formula & space group & functional & total magnetic moment [μB/formula unit] \\
\hline
Ca$_{3}$RuO$_{5}$ & Pmma, #51 & DFT-r2SCAN & 0.00 \\